Calculated properties

formula  symmetry  theory  result
ordered In0.5Ga1.5NAs  Pm, no. 6  MS2  volume of the unit cell 143.5 Å³; number of atoms in the cell 8; volume per atom 17.94 Å³
AlGaIn2Se6  R3, no. 146  DFT-PBEsol  volume of the unit cell (hexagonal axes) 693.6 Å³; number of formula units Z 3
VCr2N3  P-6m2  DFT-PBEsol  volume of the unit cell (6 atoms) 48.21 Å³; volume per atom 8.035 Å³
ordered Ba4Mg0.5Cd0.5ScRuMoO12  Pmm2, no. 25  r²SCAN+U+rVV10  volume of the unit cell 542.8 Å³; number of atoms in the cell 40
Cr2N2TiZn  P6_3/mmc, no. 194  DFT-r2SCAN  volume of the unit cell 132.4 Å³; number of formula units Z 2
ScSe2  C2/m, no. 12  DFT-r2SCAN  volume of the unit cell (12 atoms) 293.4 Å³; volume per atom 24.45 Å³
CuFeTi2  P4/mmm, no. 123  DFT-HSE06  volume of the unit cell (4 atoms) 53.90 Å³; volume per atom 13.48 Å³
In2LaYZn2  P-3m1, no. 164  DFT-PBEsol  volume of the unit cell (6 atoms) 140.3 Å³; volume per atom 23.39 Å³
Fe5Mg3Mo4O16  P-1, no. 2  r²SCAN+U  volume of the unit cell 316.1 Å³; number of atoms in the cell 28
ordered Sc0.75Al0.25N  R-3m, no. 166  DFT-PBEsol  volume of the unit cell (hexagonal axes) 250.5 Å³; number of atoms in the cell 24
C4La3Rh  C2/m, no. 12  DFT-r2SCAN  volume of the unit cell 285.4 Å³; number of formula units Z 2
C2NbSi  R3m, no. 160  DFT-PBEsol  volume of the unit cell (hexagonal axes) 145.5 Å³; number of formula units Z 3
Hg3Te4Zn  P-43m, no. 215  HSE06+D3  volume of the unit cell 254.9 Å³; number of formula units Z 1
C7Hf8Tl2  R-3m, no. 166  r²SCAN+rVV10  volume of the unit cell (hexagonal axes, Z = 3) 735.9 Å³
CoNiRuSi6  P3m1, no. 156  DFT-PBE  volume of the unit cell (Z = 1) 123.8 Å³
C2CaGa2  P2/m, no. 10  DFT-PBEsol  volume of the unit cell 74.05 Å³; number of atoms in the cell 5